Computed values

According to DFT-PBE, W has a volume of the unit cell (2 atoms) of 32.33 Å³.